Simulation summary

- Mg1 Se1 Te2 Zn2 [P3m1, No. 156]: r²SCAN unit-cell volume (Z = 1) 167.7 Å³
- Pd2AuTe6 [P-31m]: r2SCAN+rVV10 unit-cell volume (9 atoms) 223.9 Å³, volume per atom 24.88 Å³
- rhombohedral perovskite BiAlO₃: r²SCAN unit-cell volume (hexagonal axes) 333.9 Å³, number of atoms in the cell 30
- 2H-silver cobalt oxide [P6₃/mmc, No. 194]: PBE+U unit-cell volume 89.51 Å³, number of atoms in the cell 8
- NaBeBO3 [P-1]: r²SCAN unit-cell volume (12 atoms) 116.8 Å³
- Zn6PtO8 [Pnnm]: HSE06 unit-cell volume 347.4 Å³, number of atoms in the cell 30, volume per atom 11.58 Å³
- Au3 Cu1 Pb2 Zr3 [P6̄2m, No. 189]: optB88-vdW unit-cell volume (Z = 1) 185.6 Å³
- Cu4 Pd5 W1 [P4/mmm, No. 123]: PBEsol unit-cell volume 133.8 Å³, number of formula units Z 1
- Ag2 Ba1 Ca1 F2 Se1 Te1 [Imm2, No. 44]: r²SCAN unit-cell volume 700.9 Å³, number of formula units Z 4, volume per atom 21.90 Å³
- CoNiGeSi [Pmn21]: PET-OMat-S (machine-learned potential) unit-cell volume 101.5 Å³, number of atoms in the cell 8
- Cs1 Te4 Tl1 Y2 [P6̄m2, No. 187]: PBEsol unit-cell volume (Z = 1) 282.7 Å³
- MnFe4F15 [C2/c]: r2SCAN+U unit-cell volume (80 atoms) 1011 Å³